DFT results

Task: estimate the r2SCAN+SOC result for holes in K3MnCrO8 [R3m] (remark: The undoped crystal's own electrons and holes change the coefficient by 10 μV/K or more up to 10¹⁹ per cm³ at 900 K, and the second set's often at heavier doping and lower temperature too. Those values hang on the gap, and on giving electrons and holes the same relaxation time. r2SCAN usually makes a gap too narrow. HSE06 gives these bands a gap of 2.05 eV).
Answer: thermopower at 900 K for a doping level of 1e+18 cm⁻³ 507 μV K⁻¹, thermopower at 900 K for a doping level of 1e+19 cm⁻³ 581 μV K⁻¹, thermopower at 900 K for a doping level of 1e+20 cm⁻³ 448 μV K⁻¹ and thermopower at 900 K for a doping level of 1e+21 cm⁻³ 254 μV K⁻¹

Task: estimate the r2SCAN+SOC result for holes in KTbS2 [R-3m].
Answer: thermopower at 900 K for a doping level of 1e+18 cm⁻³ 714 μV K⁻¹, thermopower at 900 K for a doping level of 1e+19 cm⁻³ 516 μV K⁻¹, thermopower at 900 K for a doping level of 1e+20 cm⁻³ 323 μV K⁻¹ and thermopower at 900 K for a doping level of 1e+21 cm⁻³ 160 μV K⁻¹

Q: What does r2SCAN+SOC give for negative charge carriers (e⁻) in Te₂SO₇ [No. 31]?
A: The thermopower at 900 K for a doping level of 1e+18 cm⁻³ is -764 μV K⁻¹, the thermopower at 900 K for a doping level of 1e+19 cm⁻³ is -566 μV K⁻¹, the thermopower at 900 K for a doping level of 1e+20 cm⁻³ is -368 μV K⁻¹ and the thermopower at 900 K for a doping level of 1e+21 cm⁻³ is -177 μV K⁻¹.

Q: What does r2SCAN+SOC give for hole carriers in Ag₂SiTe₃ [No. 36] (remark: The undoped crystal's own electrons and holes change the coefficient by 10 μV/K or more up to 10¹⁹ per cm³ at 900 K, and the second set's often at heavier doping and lower temperature too. Those values hang on the gap, and on giving electrons and holes the same relaxation time. r2SCAN usually makes a gap too narrow. HSE06 gives these bands a gap of 1.12 eV)?
A: The thermopower at 900 K for a doping level of 1e+18 cm⁻³ is 243 μV K⁻¹, the thermopower at 900 K for a doping level of 1e+19 cm⁻³ is 448 μV K⁻¹, the thermopower at 900 K for a doping level of 1e+20 cm⁻³ is 273 μV K⁻¹ and the thermopower at 900 K for a doping level of 1e+21 cm⁻³ is 105 μV K⁻¹.

Q: What does HSE06+SOC give for negative charge carriers (e⁻) in Ti₂InC MAX phase?
A: The thermopower at 900 K for a doping level of 1e+18 cm⁻³ is 16 μV K⁻¹, the thermopower at 900 K for a doping level of 1e+19 cm⁻³ is 16 μV K⁻¹, the thermopower at 900 K for a doping level of 1e+20 cm⁻³ is 16 μV K⁻¹ and the thermopower at 900 K for a doping level of 1e+21 cm⁻³ is 15 μV K⁻¹.

Task: estimate the r2SCAN+SOC result for hole carriers in KAl(CO₃)(OH)₂ (potassium aluminum carbonate hydroxide) [No. 63].
Answer: thermopower at 900 K for a doping level of 1e+18 cm⁻³ 806 μV K⁻¹, thermopower at 900 K for a doping level of 1e+19 cm⁻³ 607 μV K⁻¹, thermopower at 900 K for a doping level of 1e+20 cm⁻³ 409 μV K⁻¹ and thermopower at 900 K for a doping level of 1e+21 cm⁻³ 211 μV K⁻¹

Task: estimate the r2SCAN+SOC result for hole carriers in stillwellite-type lead borophosphate.
Answer: thermopower at 900 K for a doping level of 1e+18 cm⁻³ 770 μV K⁻¹, thermopower at 900 K for a doping level of 1e+19 cm⁻³ 572 μV K⁻¹, thermopower at 900 K for a doping level of 1e+20 cm⁻³ 374 μV K⁻¹ and thermopower at 900 K for a doping level of 1e+21 cm⁻³ 175 μV K⁻¹

Task: estimate the r2SCAN+SOC result for electrons in antiperovskite Ba3SnO [Pm-3m] (remark: The undoped crystal's own electrons and holes change the coefficient by 10 μV/K or more up to 10¹⁹ per cm³ at 300 K, up to 10²⁰ at 600 K and up to 10²⁰ at 900 K, and the second set's often at heavier doping and lower temperature too. Those values, of which some even have their sign reversed, hang on the overlap, and on giving electrons and holes the same relaxation time. r2SCAN can close a real gap. HSE06 gives these bands a gap of 0.04 eV).
Answer: thermopower at 900 K for a doping level of 1e+18 cm⁻³ 37 μV K⁻¹, thermopower at 900 K for a doping level of 1e+19 cm⁻³ 27 μV K⁻¹, thermopower at 900 K for a doping level of 1e+20 cm⁻³ -65 μV K⁻¹ and thermopower at 900 K for a doping level of 1e+21 cm⁻³ -112 μV K⁻¹

Task: estimate the HSE06+SOC result for hole carriers in Rb₂AgAsS₄ [No. 2].
Answer: thermopower at 900 K for a doping level of 1e+18 cm⁻³ 787 μV K⁻¹, thermopower at 900 K for a doping level of 1e+19 cm⁻³ 589 μV K⁻¹, thermopower at 900 K for a doping level of 1e+20 cm⁻³ 391 μV K⁻¹ and thermopower at 900 K for a doping level of 1e+21 cm⁻³ 196 μV K⁻¹

Task: estimate the r2SCAN+SOC result for hole carriers in KSCN (potassium thiocyanate) [No. 57].
Answer: thermopower at 900 K for a doping level of 1e+18 cm⁻³ 757 μV K⁻¹, thermopower at 900 K for a doping level of 1e+19 cm⁻³ 558 μV K⁻¹, thermopower at 900 K for a doping level of 1e+20 cm⁻³ 361 μV K⁻¹ and thermopower at 900 K for a doping level of 1e+21 cm⁻³ 168 μV K⁻¹

Task: estimate the r2SCAN+SOC result for hole carriers in K₂BaMo₂O₈ (potassium barium molybdenum oxide) [No. 166] (remark: The holes are so heavy that they may hop rather than move in bands, which the calculation assumes).
Answer: thermopower at 900 K for a doping level of 1e+18 cm⁻³ 868 μV K⁻¹, thermopower at 900 K for a doping level of 1e+19 cm⁻³ 670 μV K⁻¹, thermopower at 900 K for a doping level of 1e+20 cm⁻³ 472 μV K⁻¹ and thermopower at 900 K for a doping level of 1e+21 cm⁻³ 276 μV K⁻¹

Q: What does r2SCAN+SOC give for hole carriers in TiCoP (titanium cobalt phosphide) [No. 62] (remark: The undoped crystal's own electrons and holes change the coefficient by 10 μV/K or more up to 10²¹ per cm³ at 300 K, up to 10²¹ at 600 K and up to 10²¹ at 900 K, and the second set's often at heavier doping and lower temperature too. Those values, of which some even have their sign reversed, hang on the overlap, and on giving electrons and holes the same relaxation time. r2SCAN can close a real gap. HSE06 gives these bands no gap)?
A: The thermopower at 900 K for a doping level of 1e+18 cm⁻³ is -9 μV K⁻¹, the thermopower at 900 K for a doping level of 1e+19 cm⁻³ is -9 μV K⁻¹, the thermopower at 900 K for a doping level of 1e+20 cm⁻³ is -6 μV K⁻¹ and the thermopower at 900 K for a doping level of 1e+21 cm⁻³ is 20 μV K⁻¹.

Task: estimate the r2SCAN+SOC result for hole carriers in Sb₂TeS₂ [No. 160] (remark: The undoped crystal's own electrons and holes change the coefficient by 10 μV/K or more up to 10¹⁸ per cm³ at 600 K and up to 10¹⁹ at 900 K, and the second set's often at heavier doping and lower temperature too. Those values hang on the gap, and on giving electrons and holes the same relaxation time. r2SCAN usually makes a gap too narrow. HSE06 gives these bands a gap of 0.70 eV).
Answer: thermopower at 900 K for a doping level of 1e+18 cm⁻³ 107 μV K⁻¹, thermopower at 900 K for a doping level of 1e+19 cm⁻³ 346 μV K⁻¹, thermopower at 900 K for a doping level of 1e+20 cm⁻³ 329 μV K⁻¹ and thermopower at 900 K for a doping level of 1e+21 cm⁻³ 155 μV K⁻¹

Task: estimate the r2SCAN+SOC result for hole carriers in beta-lithium arsenate.
Answer: thermopower at 900 K for a doping level of 1e+18 cm⁻³ 894 μV K⁻¹, thermopower at 900 K for a doping level of 1e+19 cm⁻³ 696 μV K⁻¹, thermopower at 900 K for a doping level of 1e+20 cm⁻³ 498 μV K⁻¹ and thermopower at 900 K for a doping level of 1e+21 cm⁻³ 302 μV K⁻¹

Task: estimate the r2SCAN+SOC result for hole carriers in C₆H₄Cu₂N₄S₂ [No. 14] (remark: The undoped crystal's own electrons and holes change the coefficient by 10 μV/K or more up to 10¹⁹ per cm³ at 900 K, and the second set's often at heavier doping and lower temperature too. Those values hang on the gap, and on giving electrons and holes the same relaxation time. r2SCAN usually makes a gap too narrow. HSE06 gives these bands a gap of 2.05 eV).
Answer: thermopower at 900 K for a doping level of 1e+18 cm⁻³ 515 μV K⁻¹, thermopower at 900 K for a doping level of 1e+19 cm⁻³ 570 μV K⁻¹, thermopower at 900 K for a doping level of 1e+20 cm⁻³ 384 μV K⁻¹ and thermopower at 900 K for a doping level of 1e+21 cm⁻³ 190 μV K⁻¹

Task: estimate the HSE06 result for hole carriers in Li₃NdSb₂ (lithium neodymium antimonide) [No. 164].
Answer: thermopower at 900 K for a doping level of 1e+18 cm⁻³ -8 μV K⁻¹, thermopower at 900 K for a doping level of 1e+19 cm⁻³ 20 μV K⁻¹ and thermopower at 900 K for a doping level of 1e+20 cm⁻³ 129 μV K⁻¹